DFT results

Formula	Symmetry	Theory	net magnetization [μB/atom]
Ir$_{3}$RhCo$_{2}$Fe$_{2}$	No. 187	r²SCAN	0.00